Simulation summary

1. Ni2AuIn (Fm-3m): DFT-PBEsol unit cell volume 226.1 Å³, number of formula units Z 4
2. Ba2TiNbSe6 (P-3m1): DFT-PBEsol unit-cell volume (10 atoms) 252.4 Å³, volume per atom 25.24 Å³
3. Ba2Cd (C2/m): DFT-PBEsol volume of the unit cell 261.1 Å³, number of formula units Z 2, volume per atom 43.52 Å³
4. Ca4TeSI2 (P2/m): DFT-HSE06 conventional cell volume (Z = 1) 242.3 Å³
5. Ga4N3P (P3m1): DFT (LDA) cell volume V 104.7 Å³, number of atoms in the cell 8
6. Y2FeNi (P4/mmm): DFT-HSE06 cell volume (Z = 1) 83.79 Å³, volume per atom 20.95 Å³
7. CaZrN2 (R-3m): DFT (LDA) cell volume V (hexagonal axes, 12 atoms) 153.1 Å³
8. RuSi2 (Fm-3m): DFT-r2SCAN unit cell volume (12 atoms) 178.9 Å³
9. B8 beryllium telluride: r2SCAN+rVV10 volume of the unit cell (Z = 2) 77.08 Å³
10. AgZr6Sn (P-6m2): PET-OMAD-S (machine-learned potential) volume of the conventional unit cell (Z = 1) 168.4 Å³
11. aluminum monosulfide (C2/m): rev-vdW-DF2 unit cell volume (Z = 4) 174.3 Å³, volume per atom 21.79 Å³
12. SrSO4 (Cmcm): DFT-r2SCAN volume of the unit cell 349.0 Å³, number of atoms in the cell 24
13. Cs2TiO3 (Cmcm): r2SCAN+rVV10 unit cell volume 548.6 Å³, number of atoms in the cell 24, volume per atom 22.86 Å³
14. CrCu63 (Fm-3m): DFT-r2SCAN unit cell volume (Z = 4) 2947 Å³
15. LiBGeO4 (I-4): MACE-MPA-0+D3(BJ) (machine-learned potential) unit-cell volume (Z = 2) 142.1 Å³, volume per atom 10.15 Å³
16. AuCuSn2 (P-31m): DFT-PBEsol cell volume V 245.8 Å³, number of formula units Z 3
17. Mg4Ce2PtCu (Pm): SevenNet-l3i5 (machine-learned potential) unit cell volume 182.2 Å³, number of atoms in the cell 8
18. Mn6AlIn (Pm-3): SevenNet-l3i5 (machine-learned potential) cell volume 100.1 Å³, number of atoms in the cell 8
19. lithium zinc nitride (F-43m): DFT (LDA) unit cell volume 109.5 Å³, number of atoms in the cell 12
20. Nb2Ti2CN3 (Cmmm): DFT-PBEsol unit cell volume 161.6 Å³, number of atoms in the cell 16, volume per atom 10.10 Å³
21. rock-salt cesium hydride (Fm-3m): DFT-r2SCAN unit cell volume 259.2 Å³, number of atoms in the cell 8
22. KYTe2 (R-3m): DFT-HSE06 volume of the conventional unit cell (hexagonal axes, Z = 3) 428.0 Å³, volume per atom 35.67 Å³
23. Pd2Pb2As (Cmc2_1): r2SCAN+rVV10 unit cell volume (20 atoms) 432.4 Å³
24. Ag2MnCO2F5 (P-1): r2SCANh conventional cell volume (11 atoms) 155.7 Å³
25. LiLu2Pt (Fm-3m): DFT-r2SCAN cell volume V 320.8 Å³, number of atoms in the cell 16, volume per atom 20.05 Å³
26. Mg3CdS4 (P6_3mc): DFT-HSE06 cell volume 373.8 Å³, number of formula units Z 2, volume per atom 23.36 Å³
27. Mn2SnSe4 (Cmmm): HISS cell volume 329.0 Å³, number of atoms in the cell 14
28. NbTaCr2N2 (P4mm): DFT-PBE (remark: doubtful) unit cell volume 67.26 Å³, number of atoms in the cell 6
29. ZrWO4 (C2/m): DFT-r2SCAN unit cell volume (Z = 4) 278.9 Å³
30. As2Te2Se (R-3m): r2SCAN+D4 volume of the conventional unit cell (hexagonal axes, 15 atoms) 402.4 Å³
31. Ag3Si (P6_3/mmc): DFT-HSE06 volume of the conventional unit cell (Z = 2) 135.1 Å³
32. ZnGa2GeN4 (Cmc2_1): DFT-r2SCAN volume of the conventional unit cell (32 atoms) 362.9 Å³